DFT results

compound & space group & method & result \\
\hline
potassium barium neptunium sulfide K3Ba2NpS6 & C2/m, no. 12 & r²SCAN+rVV10 & potassium 3p occupation number per atom 6.0; occupied K 3p band centre relative to the VBM -13.17 eV; barium 5p occupation number per atom 6.0; occupied Ba 5p band centre relative to the VBM -11.98 eV; neptunium 6d occupation number per atom 2.6; neptunium 5f occupation number per atom 3.9 \\
Fe-Pd compound FePd2 & Immm, no. 71 & r2SCAN meta-GGA & iron 3d occupation number per atom 6.4; centre of gravity of the occupied Fe 3d states with respect to the Fermi energy -3.71 eV; palladium 4d occupation number per atom 9.4; centre of gravity of the occupied Pd 4d states with respect to the Fermi energy -3.04 eV \\
lanthanum nickel gallium arsenide LaNi2GaAs & P4/nmm, no. 129 & r2SCAN meta-GGA & arsenic 4p occupation number per atom 3.8; centre of gravity of the occupied As 4p states with respect to the Fermi energy -3.97 eV \\
sodium iron vanadium selenide NaFeVSe3 & P2_1/m, no. 11 & r2SCAN meta-GGA & iron 3d occupation number per atom 6.5; centre of gravity of the occupied Fe 3d states with respect to the Fermi energy -3.24 eV; vanadium 3d occupation number per atom 3.7; centre of gravity of the occupied V 3d states with respect to the Fermi energy -1.86 eV; selenium 4p occupation number per atom 4.8; centre of gravity of the occupied Se 4p states with respect to the Fermi energy -3.12 eV \\
RbSbO(OH)4 & P-1, no. 2 & r2SCAN meta-GGA & rubidium 4p occupation number per atom 6.0; occupied Rb 4p band centre relative to the VBM -8.00 eV; antimony 5s occupation number per atom 0.7; occupied Sb 5s band centre relative to the VBM -7.88 eV; antimony 5p occupation number per atom 1.1; occupied Sb 5p band centre relative to the VBM -4.28 eV \\
RaNb2Xe5F22 & Fmmm, no. 69 & r2SCAN meta-GGA & niobium 4d occupation number per atom 2.2; occupied Nb 4d band centre relative to the VBM -4.16 eV; xenon 5p occupation number per atom 4.6; occupied Xe 5p band centre relative to the VBM -2.26 eV; fluorine 2p occupation number per atom 5.5; occupied F 2p band centre relative to the VBM -2.54 eV \\
FePd8Ga2 & C2/m & r2SCAN meta-GGA & gallium 4p occupation number per atom 2.0; centre of gravity of the occupied Ga 4p states with respect to the Fermi energy -3.95 eV \\
calcium actinium neptunium oxide CaAc2NpO6 & P2_1/c, no. 14 & r²SCAN+U & actinium 6d occupation number per atom 1.1; occupied Ac 6d band centre relative to the VBM -3.45 eV; actinium 5f occupation number per atom 0.4; occupied Ac 5f band centre relative to the VBM -2.95 eV; neptunium 6d occupation number per atom 1.4; occupied Np 6d band centre relative to the VBM -3.83 eV \\
Rh-Pd-In compound Rh5PdIn6 & Cmmm, no. 65 & r2SCAN meta-GGA & indium 5p occupation number per atom 2.0; centre of gravity of the occupied In 5p states with respect to the Fermi energy -4.22 eV \\
Ni3Cu & I4/mmm & r2SCAN meta-GGA & nickel 3d occupation number per atom 8.9; centre of gravity of the occupied Ni 3d states with respect to the Fermi energy -2.00 eV; copper 3d occupation number per atom 9.7; centre of gravity of the occupied Cu 3d states with respect to the Fermi energy -3.09 eV \\
Hf-Zr-In compound Hf4Zr3In & Immm, no. 71 & r2SCAN meta-GGA & indium 5p occupation number per atom 2.6; centre of gravity of the occupied In 5p states with respect to the Fermi energy -2.33 eV \\
CaP4O11 & P21/c & r2SCAN meta-GGA & phosphorus 3p occupation number per atom 1.2; occupied P 3p band centre relative to the VBM -5.83 eV; oxygen 2p occupation number per atom 5.0; occupied O 2p band centre relative to the VBM -2.88 eV \\
lead titanium sulfide PbTi4S8 & R-3m, no. 166 & r2SCAN meta-GGA & lead 6s occupation number per atom 1.9; centre of gravity of the occupied Pb 6s states with respect to the Fermi energy -8.28 eV; lead 6p occupation number per atom 1.3; titanium 3d occupation number per atom 2.7; centre of gravity of the occupied Ti 3d states with respect to the Fermi energy -3.53 eV; sulfur 3p occupation number per atom 4.6 \\
lanthanum palladium rhodium oxide LaPd3Rh4O12 & Im-3, no. 204 & r2SCAN meta-GGA & rhodium 4d occupation number per atom 7.1; centre of gravity of the occupied Rh 4d states with respect to the Fermi energy -2.97 eV; oxygen 2p occupation number per atom 4.8; centre of gravity of the occupied O 2p states with respect to the Fermi energy -4.33 eV \\
C9H18N4O2 & P-1 & r²SCAN+rVV10 & carbon 2p occupation number per atom 2.7; occupied C 2p band centre relative to the VBM -5.51 eV; hydrogen 1s occupation number per atom 0.7; occupied H 1s band centre relative to the VBM -5.69 eV; oxygen 2p occupation number per atom 4.7; occupied O 2p band centre relative to the VBM -3.27 eV \\
C9H15NO8 & P2_1, no. 4 & r²SCAN+rVV10 & carbon 2p occupation number per atom 2.4; occupied C 2p band centre relative to the VBM -6.12 eV; hydrogen 1s occupation number per atom 0.5; occupied H 1s band centre relative to the VBM -6.29 eV; oxygen 2p occupation number per atom 4.7; occupied O 2p band centre relative to the VBM -4.46 eV \\
CdMnCr4Se8 & F-43m & r2SCAN meta-GGA & cadmium 4d occupation number per atom 10; occupied Cd 4d band centre relative to the VBM -8.67 eV; manganese 3d occupation number per atom 5.3; occupied Mn 3d band centre relative to the VBM -3.35 eV; chromium 3d occupation number per atom 4.7; occupied Cr 3d band centre relative to the VBM -2.30 eV \\
Y2AgAl3 & Cm & r2SCAN meta-GGA & yttrium 4d occupation number per atom 2.1; centre of gravity of the occupied Y 4d states with respect to the Fermi energy -1.96 eV; silver 4d occupation number per atom 9.7; centre of gravity of the occupied Ag 4d states with respect to the Fermi energy -5.43 eV; aluminum 3p occupation number per atom 2.4; centre of gravity of the occupied Al 3p states with respect to the Fermi energy -2.52 eV \\
Cr2CAs & P63/mmc & r2SCAN meta-GGA & arsenic 4p occupation number per atom 3.6; centre of gravity of the occupied As 4p states with respect to the Fermi energy -3.74 eV \\
Zr3Rh2Ag & P4/mmm & r2SCAN meta-GGA & zirconium 4d occupation number per atom 3.0; centre of gravity of the occupied Zr 4d states with respect to the Fermi energy -2.57 eV; rhodium 4d occupation number per atom 8.3; centre of gravity of the occupied Rh 4d states with respect to the Fermi energy -3.26 eV; silver 4d occupation number per atom 9.7; centre of gravity of the occupied Ag 4d states with respect to the Fermi energy -5.45 eV \\
Zr-Rh-Zn compound Zr6Rh5Zn & Immm, no. 71 & r2SCAN meta-GGA & zirconium 4d occupation number per atom 3.0; centre of gravity of the occupied Zr 4d states with respect to the Fermi energy -2.64 eV; rhodium 4d occupation number per atom 8.3; centre of gravity of the occupied Rh 4d states with respect to the Fermi energy -3.12 eV; zinc 3d occupation number per atom 9.9; centre of gravity of the occupied Zn 3d states with respect to the Fermi energy -7.46 eV \\
Ti-W-Zn compound Ti4WZn3 & P4/mmm, no. 123 & r2SCAN meta-GGA & titanium 3d occupation number per atom 3.1; centre of gravity of the occupied Ti 3d states with respect to the Fermi energy -1.48 eV; tungsten 5d occupation number per atom 5.2; centre of gravity of the occupied W 5d states with respect to the Fermi energy -1.81 eV; zinc 3d occupation number per atom 9.9; centre of gravity of the occupied Zn 3d states with respect to the Fermi energy -7.23 eV \\
sodium calcium scandium chloride NaCa2ScCl8 & P2/m, no. 10 & r²SCAN+rVV10 & scandium 3d occupation number per atom 1.5; chlorine 3p occupation number per atom 5.7; occupied Cl 3p band centre relative to the VBM -1.24 eV \\
Nb14WPd & Cmmm & r2SCAN meta-GGA & niobium 4d occupation number per atom 4.2; centre of gravity of the occupied Nb 4d states with respect to the Fermi energy -1.76 eV; tungsten 5d occupation number per atom 5.0; centre of gravity of the occupied W 5d states with respect to the Fermi energy -1.95 eV; palladium 4d occupation number per atom 9.1; centre of gravity of the occupied Pd 4d states with respect to the Fermi energy -4.01 eV \\